Calculated properties

When Rh2YP2 in P4/nmm is calculated with LDA, the density of states within about 0.2 eV of the Fermi level is 0.462 states/eV per atom.
We ran r2SCAN+rVV10 on NpAc2Rb2S6 in C2/m and found that its effective density of valence states at 300 K is 3.8e+20 per cm³, its distance to the next valence band of its spin is 0.01 eV and its distance to the valence top of the other spin is 0.62 eV.
When Rh4Sb3As in Pm is calculated with r2SCAN, the absorption of a small sphere in water (400 to 700 nm) is 13 μm²/μm³ and the absorption of a small sphere in water (700 to 1350 nm) is 5.0 μm²/μm³.
We ran LDA on Ba5Hf12N18 in P-31m and found that its density is 10.60 g/cm³, its energy above competing phases is -2 meV/atom and its states at Fermi level is 0.13 per eV per atom.
We ran r2SCAN+U on Li6FeO6 in R-3 and found that its nearest neighbours (Fe–O) is 1.86 Å and its nearest neighbours (Li–O) is 1.92 Å.
We ran r2SCAN on Ga3AlLa4 in Cm (+2% biaxial strain in the (001) plane) and found that its density of states within about 0.2 eV of the Fermi level is 0.864 states/eV per atom, its energy relative to the unstrained cell is 5.780 meV/atom and its mean in-plane stress, positive in tension is 1.568 GPa.
When Bi2CaSe4 in R-3m is calculated with HSE06, the calculated layer band gap is 1.90 eV.
When the (010) surface of In2Mg5Sr in Immm (4.3 Å film) is calculated with HSEsol, the work function is 3.17 eV.
When FeYSi3 in I4mm is calculated with r2SCAN, the bulk modulus is 128 GPa.
We ran PET-OMat-S (machine-learned potential) on MgNaSb in F-43m and found that its bulk modulus is 31 GPa.
When the (001) surface of RhSb2 in P21/c (12.0 Å film) is calculated with r2SCAN, the calculated band gap is 0.00 eV.
When nickel trialuminide in Pmmm is calculated with HSE06, the calculated band gap is 0.00 eV. When NiAl3 (Pnma) is measured, the band gap is 0 eV (metallic, no gap).